Simulation summary

benitoite-type BaSi4O9, holes in the valence band by r²SCAN + spin-orbit coupling => Seebeck coefficient at 900 K and a carrier concentration of 1e+18 cm⁻³ 802 μV/K, Seebeck coefficient at 900 K and a carrier concentration of 1e+19 cm⁻³ 603 μV/K, Seebeck coefficient at 900 K and a carrier concentration of 1e+20 cm⁻³ 405 μV/K, Seebeck coefficient at 900 K and a carrier concentration of 1e+21 cm⁻³ 210 μV/K